First-principles data

r²SCAN+rVV10 run on trigonal CuInSe2 (P3m1, #156) finished: mean on site force constant (Cu) = 61 N/m, mean on site force constant (In) = 128 N/m, mean on site force constant (Se) = 122 N/m
r2SCAN run on tetragonal GeN4SiZn2 (I-42m, #121) finished: mean on site force constant (Zn) = 186 N/m, mean on site force constant (Ge) = 417 N/m, mean on site force constant (Si) = 507 N/m, mean on site force constant (N) = 336 N/m
r²SCAN+rVV10 run on Ag2Te2S (C2/m) finished: mean on site force constant (Ag) = 55 N/m, mean on site force constant (Te) = 91 N/m, mean on site force constant (S) = 101 N/m
r²SCAN+U run on cubic perovskite CoF3Rb finished: mean on site force constant (Rb) = 58 N/m, mean on site force constant (Co) = 191 N/m, mean on site force constant (F) = 84 N/m
r²SCAN+rVV10 run on orthorhombic Cd2SSe2Zn (Cmc21, #36) finished: mean on site force constant (Cd) = 92 N/m, mean on site force constant (Zn) = 103 N/m, mean on site force constant (Se) = 126 N/m, mean on site force constant (S) = 138 N/m
r2SCAN run on orthorhombic BaF6PdSr (Aea2, #41) finished: mean on site force constant (Ba) = 126 N/m, mean on site force constant (Sr) = 107 N/m, mean on site force constant (Pd) = 374 N/m, mean on site force constant (F) = 95 N/m
r2SCAN run on monoclinic FO4Sb3 (P21/c, #14) finished: mean on site force constant (Sb) = 306 N/m, mean on site force constant (O) = 204 N/m, mean on site force constant (F) = 77 N/m
r²SCAN+rVV10 run on tetragonal AgIn3P2Te2 (P-4m2, #115) finished: mean on site force constant (Ag) = 58 N/m, mean on site force constant (In) = 128 N/m, mean on site force constant (P) = 153 N/m, mean on site force constant (Te) = 119 N/m